DFT results

| Crystal | Space group | Functional | Result |
|---|---|---|---|
| Cs2PtC2 | P-3m1 | DFT-r2SCAN | unit-cell volume 146.8 Å³; number of atoms in the cell 5 |
| orthorhombic Ba₂Fe₄P₃Br₃ | Amm2, No. 38 | DFT-PBEsol | unit cell volume 529.9 Å³; number of formula units Z 2; volume per atom 22.08 Å³ |
| monoclinic TiW₄ | C2/m, No. 12 | EAM (force field) | cell volume 162.5 Å³; number of formula units Z 2 |
| AcCN2F | P21/m | SevenNet-0 (machine-learned potential) | unit-cell volume (Z = 2) 151.9 Å³ |
| triclinic ZrZn₂Al₅ | P1̄, No. 2 | DFT-PBEsol | conventional cell volume (8 atoms) 132.7 Å³ |
| hexagonal Zr₆ZnSb₂ | P6̄2m, No. 189 | DFT-PBEsol | cell volume V 191.7 Å³; number of atoms in the cell 9 |
| orthorhombic Lu₃Cu₃Ga₈ | Immm, No. 71 | DFT-r2SCAN | conventional cell volume 466.5 Å³; number of atoms in the cell 28; volume per atom 16.66 Å³ |
| monoclinic Ba₂SiOSe₃ | P2₁/m, No. 11 | DFT-PBEsol | unit cell volume (14 atoms) 408.4 Å³; volume per atom 29.17 Å³ |
| YCoC | P42/mmc | DFT-r2SCAN | unit cell volume 91.62 Å³; number of formula units Z 2; volume per atom 15.27 Å³ |
| orthorhombic KAlBr₄ (potassium tetrabromoaluminate) | Pnna, No. 52 | r2SCAN+rVV10 | unit cell volume 779.5 Å³; number of formula units Z 4 |
| tetragonal Mg₃Ir₄Sn | I4/mmm, No. 139 | DFT-r2SCAN | unit cell volume 242.4 Å³; number of formula units Z 2 |
| rhombohedral MnWF₆ | R3̄, No. 148 | DFT-PBE | conventional cell volume (hexagonal axes, Z = 3) 395.6 Å³ |
| rhombohedral La₆AgTe₈ | R3̄, No. 148 | r2SCAN+rVV10 | cell volume (hexagonal axes, 45 atoms) 1505 Å³ |
| rhombohedral NaLiTlSb | R3m, No. 160 | DFT-r2SCAN | unit-cell volume (hexagonal axes) 350.4 Å³; number of atoms in the cell 12 |
| alpha-lithium metagallate | - | PBE0 | unit cell volume (hexagonal axes, Z = 3) 105.5 Å³ |
| hexagonal BaAuP | P6̄m2, No. 187 | DFT (LDA) | conventional cell volume (9 atoms) 219.8 Å³ |
| rhombohedral InAlSe₂ | R3m, No. 160 | DFT-PBEsol | conventional cell volume (hexagonal axes) 270.8 Å³; number of formula units Z 3; volume per atom 22.57 Å³ |
| trigonal LiSi₆C₆ | P3m1, No. 156 | DFT-r2SCAN | unit cell volume (26 atoms) 283.7 Å³ |
| triclinic Na₂(NO₂)(NO₃) | P1, No. 1 | DFT-r2SCAN | unit cell volume 119.7 Å³; number of formula units Z 1 |
| CuAu-ordered GaAlAs2 | P-4m2 | DFT-PBE | volume of the conventional unit cell 94.59 Å³; number of formula units Z 1 |
| cubic Li₈Cu₃ZnGe₄ | P4̄3m, No. 215 | r2SCAN+rVV10 | unit-cell volume 208.8 Å³; number of atoms in the cell 16 |
| TiBr3Cl | P2 | PET-MAD-S 1.6+D3(BJ) (machine-learned potential) | conventional cell volume (10 atoms) 285.3 Å³ |
| monoclinic CaAu₈Al₂ | C2/m, No. 12 | DFT-r2SCAN | unit cell volume (Z = 2) 405.5 Å³ |
| B3 aluminium antimonide | - | PET-OMat-S (machine-learned potential) | cell volume 241.8 Å³; number of atoms in the cell 8 |